tetragonal LaRh4Sn6(001) surface (space group I-42m, tetragonal), film 14.4 angstroms in thickness by PET-OMat-S (machine-learned potential) -> specific surface energy 0.92 J m⁻²
hexagonal dizirconium silicide(10-10) surface (space group P-62m, hexagonal), film 12.7 angstroms in thickness by AM05 (remark: doubtful: it includes the strain energy of another functional's geometry) -> specific surface energy 2.19 J m⁻²